Calculations on orthorhombic Ti₃TaN₂ (No. 63) with r²SCAN+DMFT at 600 K, paramagnetic yield a mass enhancement by DMFT of 1.12, an electronic heat capacity coefficient γ by DMFT, per formula unit of 5.9 mJ/(mol K²), an instantaneous local moment by DMFT of 1.529 μB, a lasting local moment by DMFT of 0.06 μB and a paramagnet's gap by DMFT of 0.0 eV.
With PBEsol+DMFT at 600 K, paramagnetic, we obtain for tetragonal Sr₃Nb₅O₁₅ (No. 127) a mass enhancement by DMFT of 1.10, an electronic heat capacity coefficient γ by DMFT, per formula unit of 9.1 mJ/(mol K²), an instantaneous local moment by DMFT of 1.373 μB, a lasting local moment by DMFT of 0.08 μB and a paramagnet's gap by DMFT of 0.0 eV.